{"compound": "Cu5SiSn", "space_group": "P4/mmm", "method": "DFT (LDA)", "calculated Eg [eV]": 0.00}
{"compound": "La2OSeF2", "space_group": "P63/m", "method": "DFT (r2SCAN)", "ω_max [cm-1]": 495, "average phonon frequency [cm-1]": 211, "Debye temperature θD from the average phonon frequency [K]": 405, "largest gap in the vibrational density of states (VDOS) [cm-1]": 0, "zero-point energy correction [meV atom⁻¹]": 39.3, "constant-volume specific heat (Cv, 298 K) [kJ/(kg K)]": 0.329}
{"compound": "Li4FeCrO6", "space_group": "P1", "method": "r2SCAN+U", "critical temperature for antiferromagnetic order [K]": 61, "T_MFA [K]": 126, "Weiss constant θ [K]": 26, "width of the magnon spectrum [meV]": 41, "maximum magnon velocity v_max [km/s]": 4.2, "velocity of the slowest spin waves [km/s]": 1.5}
{"compound": "C6H8I4Hg2N2", "space_group": "P-1", "method": "r2SCAN+D3(BJ)", "d_max from C to its first coordination shell [angstrom]": 1.486}